DFT results

Cd2Mn2SeTe3 (Cm) / DFT-PBEsol (remark: another spin order may be lower) / net moment: 10.0 μB/formula unit
YNiGa (Pnma) / r2SCAN+rVV10 / net moment: 0.00 μB/formula unit
Pd5Sb3Sr (Cmcm) / DFT-r2SCAN / net moment: 0.00 μB/formula unit
LuBO3 (Cmcm) / DFT-r2SCAN / net moment: 0.00 μB/formula unit
Co2MnY2 (Immm) / PBEsol+SOC (remark: other calculations of this phase find no net moment) / net moment: 2.97 μB/formula unit
AsEu2P3Pd4 (Amm2) / DFT-r2SCAN (remark: another spin order may be lower) / net moment: 13.41 μB/formula unit
Ge2LuRu2 (I4/mmm) / DFT-r2SCAN / net moment: 0.00 μB/formula unit
Ni5Ge3 (C2/c) / DFT-r2SCAN / net moment: 0.00 μB/formula unit